Simulation summary

Compound  Space group  Method  Result
Sn₆SSe₃Te₂  Pm  PBEsol  volume of the unit cell 328.7 Å³; number of formula units Z 1
YAlSe₃  Pm  r2SCAN+rVV10  volume of the unit cell (10 atoms) 277.4 Å³; volume per atom 27.74 Å³